Calculated properties

- Nb2NiC (P63/mmc): r2SCAN meta-GGA cell volume V 107.3 Å³, number of formula units Z 2, volume per atom 13.41 Å³